First-principles data

When K2Sb4S7 [C2/c] is calculated with r2SCAN's bands fitted to HSE06's (with spin-orbit coupling), the band gap of the bands used, in HSE06 with spin-orbit coupling, negative for an overlap is 2.06 eV.